DFT results

r2SCAN gives Ni3Pd3Te4 [No. 8] a density of 9.20 g/cm³, a cohesive energy of 3.76 eV/atom and a states at Fermi level of 0.70 per eV per atom.